We ran PET-OMAD-S+D3(BJ) (machine-learned potential) on BrI$_{5}$In$_{2}$K$_{2}$ in P1, No. 1 and found that its volume of the conventional unit cell is 383.7 Å³ and its number of formula units Z is 1.

When HfPd$_{2}$Si$_{8}$WZr$_{4}$ in Cm, No. 8 is calculated with SevenNet-0 (machine-learned potential) (remark: doubtful: it relaxed to a cell whose proportions differ from the given one's by over 8%), the volume of the conventional unit cell is 523.2 Å³ and the number of atoms in the cell is 32.